DFT results

Rb4HCl2F [P2/m] | r2SCAN+rVV10 | EFG Vzz (H) -0.029 ×10²¹ V/m² | EFG asymmetry parameter η at the H site 0.29 | magnitude of the H quadrupole coupling constant 0.0020 MHz | H NQR frequency ν_NQR (highest line) 0.0016 MHz | EFG Vzz (F) -0.30 ×10²¹ V/m² | EFG asymmetry parameter η at the F site 0.78
Ce1 La4 N5 [I4, No. 79] | DFT (r2SCAN) | EFG Vzz (La) 6.55 ×10²¹ V/m² | EFG asymmetry parameter η at the La site 0.55 | magnitude of the La quadrupole coupling constant 32.6 MHz | La NQR frequency ν_NQR (highest line) 6.77 MHz
Ca3 Ga1 Mg1 [Cmcm, No. 63] | DFT (r2SCAN) | EFG Vzz (Mg) -0.35 ×10²¹ V/m² | EFG asymmetry parameter η at the Mg site 0.02 | magnitude of the Mg quadrupole coupling constant 1.69 MHz | Mg NQR frequency ν_NQR (highest line) 0.507 MHz | EFG Vzz (Ga) 0.82 ×10²¹ V/m² | EFG asymmetry parameter η at the Ga site 0.03
Cu2 Ga1 Sc2 [P4/mbm, No. 127] | DFT (r2SCAN) | EFG Vzz (Sc) -2.46 ×10²¹ V/m² | EFG asymmetry parameter η at the Sc site 0.75 | magnitude of the Sc quadrupole coupling constant 13.1 MHz | Sc NQR frequency ν_NQR (highest line) 2.64 MHz | EFG Vzz (Cu) 3.37 ×10²¹ V/m² | EFG asymmetry parameter η at the Cu site 0.81
Mg3Ni4Sn2 [P-3m1] | DFT (r2SCAN) | EFG Vzz (Sn) 4.07 ×10²¹ V/m² | EFG asymmetry parameter η at the Sn site 0.00
Cd1 O6 V2 [C2/m, No. 12] | DFT (r2SCAN) | EFG Vzz (Cd) 6.37 ×10²¹ V/m² | EFG asymmetry parameter η at the Cd site 0.61 | EFG Vzz (V) 1.56 ×10²¹ V/m² | EFG asymmetry parameter η at the V site 0.71 | magnitude of the V quadrupole coupling constant 1.96 MHz | V NQR frequency ν_NQR (highest line) 0.398 MHz
Cl8 In1 La1 Sn2 [P-1, No. 2] | r2SCAN+rVV10 | EFG Vzz (La) -6.43 ×10²¹ V/m² | EFG asymmetry parameter η at the La site 0.08 | magnitude of the La quadrupole coupling constant 32.0 MHz | La NQR frequency ν_NQR (highest line) 6.86 MHz | EFG Vzz (In) -3.54 ×10²¹ V/m² | EFG asymmetry parameter η at the In site 0.27
Cu3 La1 Ni2 [P6/mmm, No. 191] | DFT (r2SCAN) | EFG Vzz (La) 7.57 ×10²¹ V/m² | EFG asymmetry parameter η at the La site 0.00 | magnitude of the La quadrupole coupling constant 37.7 MHz | La NQR frequency ν_NQR (highest line) 8.08 MHz | EFG Vzz (Ni) -2.45 ×10²¹ V/m² | EFG asymmetry parameter η at the Ni site 0.00
C15H14AuCl2NS2 [C2/c, No. 15] | r2SCAN+rVV10 | EFG Vzz (N) -6.23 ×10²¹ V/m² | EFG asymmetry parameter η at the N site 0.05 | magnitude of the N quadrupole coupling constant 3.08 MHz | N NQR frequency ν_NQR (highest line) 2.35 MHz | EFG Vzz (S) -19.3 ×10²¹ V/m² | EFG asymmetry parameter η at the S site 0.50
double perovskite Sr2ScSbO6 [P21/c, No. 14] | DFT (r2SCAN) | EFG Vzz (Sr) -3.76 ×10²¹ V/m² | EFG asymmetry parameter η at the Sr site 0.49 | magnitude of the Sr quadrupole coupling constant 27.8 MHz | Sr NQR frequency ν_NQR (highest line) 4.53 MHz | EFG Vzz (Sc) 0.27 ×10²¹ V/m² | EFG asymmetry parameter η at the Sc site 0.79
SrRuO3 [R-3c] | DFT (r2SCAN) | EFG Vzz (Sr) 2.90 ×10²¹ V/m² | EFG asymmetry parameter η at the Sr site 0.00 | magnitude of the Sr quadrupole coupling constant 21.4 MHz | Sr NQR frequency ν_NQR (highest line) 3.57 MHz | EFG Vzz (Ru) -0.88 ×10²¹ V/m² | EFG asymmetry parameter η at the Ru site 0.00
Hg4 Se6 Si1 [Cc, No. 9] | r2SCAN+rVV10 | EFG Vzz (Si) -0.82 ×10²¹ V/m²
Ge2 Mg1 Mn2 Zr1 [P4mm, No. 99] | DFT (r2SCAN) | EFG Vzz (Mg) -1.07 ×10²¹ V/m² | EFG asymmetry parameter η at the Mg site 0.00 | magnitude of the Mg quadrupole coupling constant 5.16 MHz | Mg NQR frequency ν_NQR (highest line) 1.55 MHz | EFG Vzz (Zr) -4.95 ×10²¹ V/m² | EFG asymmetry parameter η at the Zr site 0.00
C6H13NO4 [P2/c] | r2SCAN+rVV10 | EFG Vzz (N) -2.30 ×10²¹ V/m² | EFG asymmetry parameter η at the N site 0.85 | magnitude of the N quadrupole coupling constant 1.14 MHz | N NQR frequency ν_NQR (highest line) 1.09 MHz
As1 Cu2 [P4/nmm, No. 129] | DFT (r2SCAN) | EFG Vzz (As) -6.53 ×10²¹ V/m² | EFG asymmetry parameter η at the As site 0.00 | magnitude of the As quadrupole coupling constant 49.1 MHz | As NQR frequency ν_NQR (highest line) 24.5 MHz
C9H9NO4 [P-1] | r2SCAN+rVV10 | EFG Vzz (N) -2.79 ×10²¹ V/m² | EFG asymmetry parameter η at the N site 0.14 | magnitude of the N quadrupole coupling constant 1.38 MHz | N NQR frequency ν_NQR (highest line) 1.08 MHz